Calculated properties

At the HSE06 level, Sb substituting for Si at the Si(110)/SiO₂ interface (graded model) (at a coverage of 1.59 × 10¹⁴ atoms cm⁻²) (remark: another sort of site lies lower; a nearly equal site gives another shift; includes band bending; an idealized interface; this method failed its lab check) shows a potential step from the dopant (rise of SiO2's bands against Si's) of -0.55 eV.